When Fe<sub>2</sub>MoV<sub>5</sub> (I4/mmm) is calculated with MACE-MPA-0 (machine-learned potential), the elastic tensor component C<sub>44</sub> is 73.12 GPa and the isotropic Poisson ratio (VRH) is 0.338.

When Y6Ir5 (Immm) is calculated with r2SCAN, the spectral width of the hyperbolic regime is 0.00 eV and the average imaginary part of the interband relative permittivity (800–2500 nm) is 45.

We ran r²SCAN+rVV10 shifted to the HSE06 gap on Bi<sub>4</sub>P<sub>6</sub>S<sub>18</sub> (P2<sub>1</sub>/c) and found that its computed absorption onset energy minus bandgap is 0.32 eV, its direct optical absorption onset E<sub>onset</sub> at 10 μm⁻¹ is 3.10 eV, its direct contribution to the absorption coefficient at 589 nm is 0.00 per μm and its ideal solar cell efficiency η (thickness L = 0.5 μm, direct absorption) is 7.8 %.

When Sn<sub>2</sub>LaKO<sub>6</sub> (C2/m) is calculated with r2SCAN, the volume per atom is 18.7 A^3/atom.

When PtPdV<sub>6</sub> (Pm-3) is calculated with r2SCAN, the G-modulus is 102 GPa, the tensile modulus is 260 GPa, the lateral contraction ratio ν is 0.28, the D<sub>calc</sub> is 9.14 g cm⁻³, the incompressibility K is 196 GPa and the elastic anisotropy index Aᵁ is 0.40.

We ran r²SCAN+rVV10 on orthorhombic AuSn<sub>4</sub>(010) with an orthorhombic Pd<sub>3</sub>B(110) overlayer and found that its work of separation W<sub>sep</sub> is 2.21 J/m^2, its minimum interfacial distance is 2.31 Å and its V<sub>CPD</sub> is 0.662 eV.

When ZnHg<sub>2</sub>O<sub>3</sub> (Cmc2<sub>1</sub>) is calculated with r2SCAN, the bulk modulus B is 109 GPa.

When Pt<sub>4</sub>Zr (Imma) is calculated with r2SCAN, the average Bader charge of Zr is 1.97 e and the average Bader charge of Pt is -0.49 e.

When FeRhCo4 (Amm2) is calculated with MACE-MPA-0 (machine-learned potential), the lowest Γ-point phonon frequency excluding acoustic modes (imaginary reported as negative) is 129.3 cm⁻¹.

We ran r²SCAN with spin–orbit coupling on Pd<sub>12</sub>Mn<sub>3</sub>V (P4/mmm) and found that its magnetocrystalline anisotropy K is 0.37 MJ/m³, its magnetocrystalline anisotropy (MCA) is 0.14 meV per magnetic atom, its magnetocrystalline anisotropy field μ₀H_A is 1.4 T, its dimensionless magnetic hardness (κ) is 1.05, its upper bound on (BH)_max is 86 kJ/m³ and its magnetic polarization J (spin only) is 0.66 T.

When V<sub>2</sub>CrRbO<sub>7</sub> (P2/c) is calculated with r²SCAN+U, the valence band effective density of states N<sub>v</sub> at room temperature is 1.4e+21 cm⁻³, the energy separation to the next valence band of the same spin is 0.00 eV and the E<sub>VBM</sub> − E<sub>VBM</sub>(opposite spin) is 1.10 eV.

We ran r²SCAN+rVV10 on hexagonal ZnO(0001)A with a trigonal CaO<sub>2</sub>H<sub>2</sub>(0001) overlayer, lattice match 2 and found that its work of separation W<sub>sep</sub> is 1.20 J/m^2, its minimum interfacial distance is 1.50 Å and its interface dipole is -2.94 eV.